{"compound": "copper gallium germanide (Cu2GaGe)", "space_group": "Pmmn, no. 59", "method": "DFT-r2SCAN", "total magnetic moment per atom [μB/atom]": 0.00}
{"compound": "bismuth gallium aluminum selenide (BiGaAlSe4)", "space_group": "P4/nnc, no. 126", "method": "r2SCAN+rVV10 shifted to the HSE06 gap", "refractive index extrapolated to infinite wavelength": 2.79, "high-frequency dielectric constant": 7.78, "RI at 589 nm": 3.08, "long-wavelength birefringence": 0.118, "birefringence at 589 nm": 0.175, "Abbe number": 7.1}
{"compound": "LiFe(SeO4)Cl", "space_group": "P21/m, no. 11", "method": "r2SCAN+U", "Vzz(Li) [×10²¹ V/m²]": -0.088, "η of the EFG at Li": 0.57, "size of the Li NMR quadrupolar coupling CQ [MHz]": 0.085, "highest Li NQR frequency [MHz]": 0.045, "Vzz(Fe) [×10²¹ V/m²]": 17.5, "η of the EFG at Fe": 0.24}
{"compound": "lithium dysprosium antimonide (Li3DySb2)", "space_group": "P-3m1, no. 164", "system": "dysprosium vacancy, growth conditions giving the lowest defect formation energy", "method": "r2SCAN with HSE06 band edges", "remark": "further charges may be stable", "energy of defect formation with the Fermi level at the gap centre [eV]": 1.10}
{"compound": "intermetallic FeCo4Ga", "space_group": "C2/m, no. 12", "method": "DFT-r2SCAN", "logarithmic derivative of the magnetic moment with respect to volume": 0.53, "inverse volume compressibility [GPa]": 179}
{"compound": "zinc scandium sulfide (ZnSc6S4)", "space_group": "Cmcm, no. 63", "method": "DFT-r2SCAN", "Vzz(Zn) [×10²¹ V/m²]": -1.69, "η of the EFG at Zn": 0.90, "size of the Zn NMR quadrupolar coupling CQ [MHz]": 4.99, "highest Zn NQR frequency [MHz]": 1.34}
{"compound": "Mg3Ni4Al", "space_group": "P4/mmm", "method": "DFT-r2SCAN", "cell volume per atom [Å3/atom]": 13.2}
{"compound": "intermetallic CoNi5", "space_group": "P4/mmm, no. 123", "system": "uniaxial strain ∥ [110]: +1.6%, transverse dimensions constant", "method": "HSE03", "remark": "doubtful: the cell isn't fully relaxed", "density of states within about 0.2 eV of the Fermi energy [states/eV per atom]": 0.462, "spin polarization near EF [%]": -58.38, "largest on-site spin moment [Bohr magnetons]": 2.180, "elastic strain energy [meV per atom]": 4.370, "σ (uniaxial, tension positive) [GPa]": -0.469}
{"compound": "Na2BeSiO4", "space_group": "P21/c, no. 14", "system": "oxygen self-interstitial", "method": "r2SCAN with HSE06 band edges", "(0/+1) CTL above the VBM [eV]": 1.06, "(0/+1) CTL below the CBM [eV]": 5.46, "(−1/0) CTL above the VBM [eV]": 3.69, "(−1/0) CTL below the CBM [eV]": 2.83, "(−2/−1) CTL above the VBM [eV]": 4.45, "(−2/−1) CTL below the CBM [eV]": 2.07}
{"compound": "molybdenum tin nitride (Mo3SnN)", "space_group": "Pm-3m, no. 221", "method": "DFT-r2SCAN", "unscreened free-electron (Drude) plasma energy [eV]": 4.47, "first (lowest) plasmon energy [eV]": 19.59, "quasi-static Q_LSPR (−ε1/ε2) at 633 nm": 0.26, "solar energy absorption of an opaque layer [%]": 35, "T_lum (film thickness 10 nm) [%]": 16, "mean imaginary dielectric constant ε₂ due to interband transitions at wavelengths of 800 to 2500 nm": 51}
{"compound": "Mn3FeIr12", "space_group": "P4/mmm", "method": "DFT-r2SCAN", "average Mn Bader charge [e]": 1.03, "average Fe Bader charge [e]": 0.91, "average Ir Bader charge [e]": -0.33}
{"compound": "cuprite Cu2O", "system": "hydrogen–hydrogen defect pair (H_i–H_i)", "method": "DFT-HSE06", "pair binding energy (> 0 is attractive) for Fermi level at the valence band maximum [eV]": 0.05, "pair binding energy (> 0 is attractive) for Fermi level in the middle of the gap [eV]": 1.19, "pair binding energy (> 0 is attractive) for neutral defects [eV]": 1.19}
{"compound": "Ru4RhAl5", "space_group": "P4/mmm", "method": "DFT-r2SCAN", "perceptual lightness L*": 65, "colour parameter a*": 12, "color parameter b*": -4, "chroma C*": 13}
{"compound": "Cr6AlP", "space_group": "Pm-3", "system": "Cl substituting for P, 1 in 4", "method": "DFT-HSE06", "substitutional energy [eV]": 5.61}
{"compound": "indium chromium vanadium oxide (In7CrV8O32)", "space_group": "C2/m, no. 12", "method": "DFT-r2SCAN", "remark": "the magnetic order is undecided", "largest atomic magnetic moment [Bohr magnetons]": 2.38, "magnetization [T]": 0.05, "energy of the lowest non-ferromagnetic order relative to the ferromagnetic state [meV per magnetic atom]": 0.0}
{"compound": "intermetallic LaZrSn", "space_group": "I4/mmm, no. 139", "method": "DFT-r2SCAN", "elastic constant C11 [GPa]": 97.3, "elastic constant C12 [GPa]": 54.7, "elastic constant C13 [GPa]": 42.8, "elastic constant C33 [GPa]": 121, "elastic constant C44 [GPa]": 37.6, "elastic constant C66 [GPa]": 66.7}
{"compound": "vanadium chromium silicide (V3Cr3Si2)", "space_group": "R32, no. 155", "method": "DFT-r2SCAN", "unscreened free-electron (Drude) plasma energy [eV]": 2.98, "first (lowest) plasmon energy [eV]": 21.42, "solar energy absorption of an opaque layer [%]": 37, "T_lum (film thickness 10 nm) [%]": 12, "spectral width of the hyperbolic regime [eV]": 0.00, "mean imaginary dielectric constant ε₂ due to interband transitions at wavelengths of 800 to 2500 nm": 54}
{"compound": "C12H8Cl2N4Pd", "space_group": "P21/c, no. 14", "method": "r2SCAN+rVV10", "Vzz(Cl) [×10²¹ V/m²]": 18.4, "η of the EFG at Cl": 0.04, "size of the Cl NMR quadrupolar coupling CQ [MHz]": 36.3, "highest Cl NQR frequency [MHz]": 18.2}
{"compound": "Mn", "space_group": "Cmcm, no. 63", "method": "DFT-r2SCAN", "Vzz(Mn) [×10²¹ V/m²]": 1.31, "η of the EFG at Mn": 0.56, "size of the Mn NMR quadrupolar coupling CQ [MHz]": 10.5, "highest Mn NQR frequency [MHz]": 2.99}
{"compound": "Ba3CrO6", "space_group": "Cmc21", "method": "DFT-r2SCAN", "barium phonon band centre [1/cm]": 100, "chromium phonon band centre [1/cm]": 434, "oxygen phonon band centre [1/cm]": 374}
{"compound": "Ca2MnAl2Si4BO16", "space_group": "P-1, no. 2", "method": "r2SCAN+U", "ΔEf [eV/atom]": -3.07}
{"compound": "ordered Rb1.5K0.5CuSb", "space_group": "Pm, no. 6", "system": "-3.6% axial strain in the [100] direction", "method": "DFT-PBEsol", "average electron effective mass [m0]": 0.44}
{"compound": "cubic LiI (100)/cubic InP (100) heterostructure", "method": "r2SCAN+rVV10 with HSE06 band edges", "VBM of LiI relative to InP [eV]": -1.06, "CBM of LiI relative to InP [eV]": 2.52}
{"compound": "Ti3TaIn2", "space_group": "P4/mmm", "system": "at 2.5 GPa", "method": "DFT-HSE06", "lowest optical phonon frequency at Γ (imaginary shown as negative) [1/cm]": 99.01}